According to r²SCAN+U, Bi2FePd3O8 in P-1 (at 300 K) has a frequency below which heat is carried (50%) of 48 cm-1 and a frequency below which heat is carried (90%) of 193 cm-1.

According to r²SCAN+U, WMnCa<sub>2</sub>O<sub>6</sub> in R3 (300 K) has a frequency below which heat is carried (50%) of 60 cm-1 and a frequency below which heat is carried (90%) of 179 cm-1.

At the r2SCAN level, monoclinic WO3 in P21/c (at 300 K) shows a frequency below which heat is carried (50%) of 80 cm-1 and a frequency below which heat is carried (90%) of 310 cm-1.

According to r2SCAN, GaAlS$_3$ in #9 (600 K) has a frequency below which heat is carried (50%) of 46 cm-1 and a frequency below which heat is carried (90%) of 103 cm-1.

At the r²SCAN+rVV10 level, Ca$_4$BiNTe in #63 (600 K) shows a frequency below which heat is carried (50%) of 37 cm-1 and a frequency below which heat is carried (90%) of 224 cm-1.

According to r2SCAN, CuGe2P3 in Cc (at 600 K) has a frequency below which heat is carried (50%) of 64 cm-1 and a frequency below which heat is carried (90%) of 106 cm-1.

At the r²SCAN+U level, Ba$_2$La$_2$CoTe$_2$O$_{12}$ in #148 (300 K) shows a frequency below which heat is carried (50%) of 51 cm-1 and a frequency below which heat is carried (90%) of 146 cm-1.

According to r²SCAN+rVV10, Mg$_2$CdZnSe$_4$ in #121 (300 K) has a frequency below which heat is carried (50%) of 34 cm-1 and a frequency below which heat is carried (90%) of 96 cm-1.